First-principles data

When Ba2TiTaO6 (P4/mmm) is calculated with SevenNet-l3i5 (machine-learned potential), the unit cell volume is 137.5 Å³ and the number of atoms in the cell is 10.
We ran DFT-r2SCAN on Al2In2NAs3 (Cmmm, no. 65) and found that its unit cell volume (Z = 2) is 294.1 Å³.
We ran r2SCAN+SOC on PbMg2S3 (P-3m1, no. 164) and found that its unit cell volume (Z = 1) is 122.9 Å³ and its volume per atom is 20.48 Å³.
When Fe5Co (Amm2, no. 38) is calculated with DFT-PBEsol (remark: doubtful), the unit cell volume is 118.7 Å³ and the number of atoms in the cell is 12.
When Hf2Te3 (R-3, no. 148) is calculated with r2SCAN+rVV10, the unit cell volume (hexagonal axes, Z = 6) is 827.1 Å³.
We ran WC on sodium sulphide (Na2S) (P6_3/mmc, no. 194) and found that its unit cell volume (6 atoms) is 121.6 Å³ and its volume per atom is 20.27 Å³.
When InMg2LiTe4 (I-42m, no. 121) is calculated with r2SCAN+rVV10, the unit cell volume (Z = 2) is 533.1 Å³ and the volume per atom is 33.32 Å³.
When Be5Ca (P6/mmm, no. 191) is calculated with DFT-r2SCAN, the unit cell volume is 71.22 Å³, the number of atoms in the cell is 6 and the volume per atom is 11.87 Å³.